{"formula": "AlN", "sg": "F-43m", "case": "nitrogen-on-aluminum antisite", "xc": "r2SCAN with HSE06 band edges", "PL FWHM (300 K, hole capture, initial charge 0) [eV]": 0.66}
{"formula": "B-Ta2O5", "sg": "C2/c", "case": "interstitial Al", "xc": "r2SCAN with HSE06 band edges", "remark": "further charges may be stable", "PL FWHM (300 K, hole capture, initial charge +2) [eV]": 0.64}
{"formula": "CdGeAsP", "sg": "Cc", "case": "nickel at the germanium position", "xc": "r2SCAN with HSE06 band edges", "PL FWHM (300 K, hole capture, initial charge -2) [eV]": 0.20}
{"formula": "BaBiSbO6", "sg": "P-31c", "case": "N on O's site", "xc": "r2SCAN with HSE06 band edges", "PL FWHM (300 K, hole capture, initial charge -1) [eV]": 0.49}
{"formula": "α-Si3N4", "case": "rhodium at the silicon position, Wyckoff site 6c, atomic coordinates 0.08, 0.51, 0", "xc": "DFT-HSE06", "free-to-bound emission linewidth at 300 K (electron capture in charge state 0) [eV]": 0.68}
{"formula": "BaPd(PO4)2", "sg": "C2/m", "case": "fluorine at the oxygen position, 4i site at (0.32, 0, 0.88)", "xc": "r2SCAN with HSE06 band edges", "remark": "further charges may be stable", "PL FWHM (300 K, hole capture, initial charge 0) [eV]": 0.53}
{"formula": "ilmenite-type TiSnO3", "sg": "R-3", "case": "antimony at the tin position", "xc": "r2SCAN+rVV10 with HSE06 band edges", "remark": "further charges may be stable", "PL FWHM (300 K, hole capture, initial charge 0) [eV]": 0.54}
{"formula": "scheelite-type CaMoO4", "sg": "I41/a", "case": "interstitial hydrogen atom", "xc": "DFT-HSE06", "PL FWHM (300 K, hole capture, initial charge 0) [eV]": 0.72}
{"formula": "Ba2Sn3O8", "sg": "C2/m", "case": "aluminum at the tin position, 2a site at (0, 0, 0)", "xc": "r2SCAN with HSE06 band edges", "free-to-bound emission linewidth at 300 K (electron capture in charge state 0) [eV]": 0.71}
{"formula": "baddeleyite (ZrO2)", "case": "silver at the zirconium position", "xc": "DD-RSH-CAM", "PL FWHM (300 K, hole capture, initial charge -3) [eV]": 0.69}
{"formula": "α-B", "sg": "R-3m", "case": "interstitial H", "xc": "r2SCAN with HSE06 band edges", "PL FWHM (300 K, hole capture, initial charge -1) [eV]": 0.54}
{"formula": "InPS4", "sg": "I-4", "case": "interstitial hydrogen atom", "xc": "r2SCAN with HSE06 band edges", "PL FWHM (300 K, hole capture, initial charge -1) [eV]": 0.50}
{"formula": "cuspidine (Ca4Si2O7F2)", "case": "aluminum at the silicon position, Wyck. 4e, frac. coords [0.23, 0.19, 0.63]", "xc": "r2SCAN with HSE06 band edges", "free-to-bound emission linewidth at 300 K (electron capture in charge state 0) [eV]": 0.77}
{"formula": "calcite-type ScBO3", "sg": "R-3c", "case": "chlorine at the oxygen position", "xc": "r2SCAN with HSE06 band edges", "remark": "further charges may be stable", "PL FWHM (300 K, hole capture, initial charge 0) [eV]": 0.69}
{"formula": "tetragonal BaTiO3", "sg": "P4mm", "case": "chlorine at the oxygen position, site multiplicity 1, Wyckoff letter b, coordinates 0.5, 0.5, 0.04", "xc": "DFT-HSE06", "remark": "further charges may be stable; By its imaginary polar vibration the perfect crystal would distort at 0 K, and these numbers are for the undistorted form", "PL FWHM (300 K, hole capture, initial charge 0) [eV]": 0.59}
{"formula": "Ba2BiInS5", "sg": "Cmc21", "case": "bismuth-on-indium antisite", "xc": "r2SCAN+rVV10 with HSE06 band edges", "remark": "further charges may be stable", "free-to-bound emission linewidth at 300 K (electron capture in charge state +1) [eV]": 0.32}